Computed values

crystal; symmetry; method; remark; result
LiTlCoS2; P2_1/c, #14; DFT (r2SCAN); -; "unit cell volume 415.6 Å³; number of atoms in the cell 20"
TaVO5; Pnma, #62; r2SCAN+U; -; "unit cell volume (Z = 4) 460.6 Å³; volume per atom 16.45 Å³"
CdHg5S2Se4; P1, #1; Stillinger-Weber (force field); -; "unit cell volume (Z = 1) 324.4 Å³; volume per atom 27.03 Å³"
Sr2Cu2SbAs; P-6m2, #187; DFT (r2SCAN); -; "unit cell volume 145.5 Å³; number of atoms in the cell 6"
CdAl2SnN4; Pmn2_1, #31; r2SCAN+rVV10; -; "unit cell volume 202.6 Å³; number of atoms in the cell 16"
Sr2CoZnO2Se2; P3m1, #156; hybrid DFT (HSE06); not the ground state; "unit cell volume (8 atoms) 165.6 Å³; volume per atom 20.70 Å³"
δ-ZnCl2; -; PBE+D3(BJ); -; unit cell volume (Z = 4) 295.3 Å³
CaNi2O3; Immm, #71; DFT-PBEsol; -; "unit cell volume 123.3 Å³; number of atoms in the cell 12"
Rb2AgCuF8; Immm; DFT (r2SCAN); -; unit cell volume (Z = 2) 378.7 Å³
Mg2Bi; P6/mmm, #191; DFT-PBEsol; -; unit cell volume (3 atoms) 77.94 Å³
Ba2ZrON2; P4/nmm, #129; B3LYP; -; "unit cell volume 241.0 Å³; number of atoms in the cell 12; volume per atom 20.08 Å³"
Sr2PdGe; Amm2, #38; r2SCAN+SOC; -; "unit cell volume 232.0 Å³; number of atoms in the cell 8"